Calculated properties

Within r2SCAN, intermetallic Pd₂AgAu₉ (P4/mmm, no. 123) is found to have a real part ε_1 of the complex permittivity for 633 nm light of -7.1 and an imaginary part of the relative permittivity at 633 nm of 12. Within r2SCAN, Sr3Pd2Au2Ge4 (Immm) is found to have a real part ε_1 of the complex permittivity for 633 nm light of -5.6 and an imaginary part of the relative permittivity at 633 nm of 10.